[r2SCAN] Na4ReO5 (P-1): unit cell volume (20 atoms) = 231.8 Å³
[MACE-MPA-0 (machine-learned potential)] zinc metastannate (C2/m): unit cell volume (Z = 4) = 255.1 Å³
[r2SCAN] Li4C4As (P21/m): unit cell volume (Z = 2) = 219.4 Å³, volume per atom = 12.19 Å³
[PBEsol] Mg2Al3GaO8 (Cm): unit cell volume = 271.1 Å³, number of atoms in the cell = 28
[LDA] rock-salt cadmium oxide: unit cell volume (8 atoms) = 100.5 Å³
[AM05] half-Heusler ZrCoBi: unit cell volume = 230.4 Å³, number of atoms in the cell = 12
[r2SCAN] BeO2 (Pa-3): unit cell volume (12 atoms) = 78.53 Å³
[PBEsol] MnNi3Be4 (I4/mmm): unit cell volume = 141.4 Å³, number of atoms in the cell = 16
[EAM (force field)] CoAgAl2 (Fm-3m): unit cell volume (Z = 4) = 253.0 Å³
[r²SCAN+rVV10] LiHfNSe (Pmmn): unit cell volume = 132.8 Å³, number of atoms in the cell = 8, volume per atom = 16.60 Å³
[r²SCAN+rVV10] Al8Sb7N (C2): unit cell volume (Z = 2) = 823.7 Å³
[LDA] Sr2ZnO3 (P-3m1): unit cell volume (6 atoms) = 82.05 Å³
[r2SCAN] LaAuZn2 (R3m): unit cell volume (hexagonal axes, Z = 3) = 261.3 Å³
[r2SCAN] Rh3Ga2S2 (R-3m): unit cell volume (hexagonal axes, Z = 3) = 334.7 Å³
[vdW-DF2] GdC2 (I4/mmm): unit cell volume = 94.74 Å³, number of formula units Z = 2
[r2SCAN] monoclinic sodium hydroxide: unit cell volume = 61.39 Å³, number of atoms in the cell = 6